DFT results

According to DFT-PBEsol, NaHgSbS4 in I-4 has a unit-cell volume (Z = 2) of 403.6 Å³. According to DFT (r2SCAN), MgCdS2 in Pm, monoclinic has a unit-cell volume of 206.4 Å³ and a number of atoms in the cell of 8. At the r²SCAN+rVV10 level, Sc2SbTe in P4/mmm, tetragonal shows a unit-cell volume of 100.4 Å³ and a number of formula units Z of 1. At the hybrid DFT (HSE06) level, Ba9Hf7O21(OH)4 in P1, triclinic shows a unit-cell volume (Z = 1) of 633.1 Å³. According to DFT (r2SCAN), yttrium orthoniobate in C2/m, monoclinic has a unit-cell volume (Z = 4) of 367.1 Å³ and a volume per atom of 15.29 Å³. According to r²SCAN+rVV10, K2HfSe3 in C2/m has a unit-cell volume (24 atoms) of 667.2 Å³. According to DFT (r2SCAN), InNbO4 in P2/c has a unit-cell volume (12 atoms) of 145.1 Å³. According to PET-OMat-S (machine-learned potential), PdCo5 in P-6m2, hexagonal has a unit-cell volume (Z = 1) of 70.34 Å³. According to r²SCAN+rVV10, Cs2PbZn2Te4 in C2/m, monoclinic has a unit-cell volume (Z = 2) of 647.1 Å³. At the DFT-PBEsol level, NiPtCuGa in P4/nmm, tetragonal shows a unit-cell volume (8 atoms) of 101.1 Å³. At the MACE-MPA-0 (machine-learned potential) level, BaSrTa2N2O4 in Cm, monoclinic shows a unit-cell volume (20 atoms) of 277.6 Å³. According to DFT (r2SCAN), ScAlIrO6 in P-31c, trigonal has a unit-cell volume (18 atoms) of 192.2 Å³.